Computed values

1. calcium gold fluoride CaAu2F8 (C2/m): BEEF-vdW volume of the unit cell 382.5 Å³, number of atoms in the cell 22
2. Pt5Cu intermetallic (Cmmm): r²SCAN volume of the unit cell 177.0 Å³, number of atoms in the cell 12
3. rubidium cadmium bromide RbCdBr3 (Pm-3m): DFT-LDA volume of the unit cell (Z = 1) 157.6 Å³
4. Ca2CdSb2 (Pnma): HSE volume of the unit cell 600.9 Å³, number of atoms in the cell 20
5. scheelite ScVO4: DFT-LDA volume of the unit cell 237.4 Å³, number of formula units Z 4, volume per atom 9.891 Å³
6. lithium bismuth selenide Li3BiSe3 (R3c): PET-MAD-S 1.6+D3(BJ) (machine-learned potential) volume of the unit cell (hexagonal axes, Z = 6) 929.5 Å³
7. Ta2VFeCo2 (C2/m): GGA-PBEsol volume of the unit cell (12 atoms) 153.2 Å³
8. Hf2AlSn3 intermetallic (Amm2): r²SCAN volume of the unit cell (Z = 2) 256.0 Å³, volume per atom 21.33 Å³